Calculated properties

Na2SbBr5 (space group C2) was studied in r2SCAN+rVV10, where its E above hull equals 50 meV/atom, its energy of cohesion equals 2.74 eV per atom, its theoretical density equals 3.78 g/cc and its formation enthalpy with spin-orbit coupling equals -1.175 eV per atom. monolayer InSe on Tl(0001) was studied in r2SCAN+rVV10, where its unrelaxed work of separation W_sep equals 0.399 J m-2, its vertical separation d_z at the interface equals 3.14 Å, its WF of the contact equals 3.61 eV and its change in vacuum level upon adsorption of the 2D material equals 0.576 eV.